First-principles data

Calculations on Pb2Hf5N4 (P-3m1) with r²SCAN+rVV10 yield a cell volume V (11 atoms) of 172.4 Å³. With DFT-r2SCAN, we obtain for triclinic Li4Ca3Si2N6 (P-1, #2) a volume of the unit cell (Z = 1) of 166.2 Å³. Calculations on tetragonal Na2SrSiS4 (I-42m, #121) with DFT-r2SCAN yield a unit cell volume of 374.0 Å³ and a number of atoms in the cell of 16. With DFT-PBEsol, we obtain for rhombohedral SrAsH (R3m, #160) a unit-cell volume (hexagonal axes, 9 atoms) of 192.8 Å³. Calculations on monoclinic Na5LuW4O16 (C2/m, #12) with DFT (LDA) yield a unit cell volume of 713.4 Å³ and a number of atoms in the cell of 52. Calculations on orthorhombic HfZr2SiN4 (Pmm2, #25) with DFT-r2SCAN yield a unit cell volume of 88.27 Å³, a number of atoms in the cell of 8 and a volume per atom of 11.03 Å³. With DFT-r2SCAN, we obtain for cubic PbTiO3 (Pm-3m) a unit cell volume of 60.93 Å³ and a number of atoms in the cell of 5. Calculations on orthorhombic MgCd2Te3 (Cmc2_1, #36) with r²SCAN+D4 yield a unit cell volume (24 atoms) of 824.2 Å³.